First-principles data

r²SCAN predicts that glassy B0.68Al0.32O0.782N0.479 (remark: a learned potential made the glass) has a low-frequency dielectric constant of 6.116.

r²SCAN gives glassy Al0.68Mg0.32O1.008N0.221 (remark: a learned potential made the glass) a low-frequency dielectric constant of 10.073.